Computed values

tetragonal CrSnMoO6 (P4_2nm); r²SCAN+SOC; spin magnetization μ₀M: 0.47 T
tetragonal TiVCo2 (P4/mmm); r²SCAN+SOC; spin magnetization μ₀M: 0.70 T
orthorhombic ordered Cu2Br0.5Cl2.5 (Pmmn); r²SCAN+SOC; spin magnetization μ₀M: 0.11 T
FePd2Pt (P21/m); r²SCAN+SOC; spin magnetization μ₀M: 0.89 T
tetragonal CoNiAl2 (P4/mmm); r²SCAN+SOC; spin magnetization μ₀M: 0.26 T
tetragonal WFeRh2 (I4/mmm); r²SCAN+SOC; spin magnetization μ₀M: 0.59 T
orthorhombic Cr5Mn6Al (Cmmm); r²SCAN+SOC; spin magnetization μ₀M: 0.50 T
orthorhombic Ta6Mn5Co (Immm); r²SCAN+SOC; spin magnetization μ₀M: 0.11 T
orthorhombic NiCoVS4 (Imma); r²SCAN+SOC; spin magnetization μ₀M: 0.15 T
orthorhombic Co3Ir (Cmmm); r²SCAN+SOC; spin magnetization μ₀M: 1.61 T
monoclinic Co2PdPt2 (C2/m); r²SCAN+SOC; spin magnetization μ₀M: 0.89 T
orthorhombic Fe14CoNi (Cmmm); r²SCAN+SOC; spin magnetization μ₀M: 2.50 T
V2RuB2 (P4/mbm); r²SCAN+SOC; spin magnetization μ₀M: 0.13 T
cubic CoIr7 (Fm-3m); r²SCAN+SOC; spin magnetization μ₀M: 0.38 T
tetragonal MgFe2Rh3 (P4/mmm); r²SCAN+SOC; spin magnetization μ₀M: 1.28 T
orthorhombic Fe5Al (Cmmm); r²SCAN+SOC; spin magnetization μ₀M: 2.05 T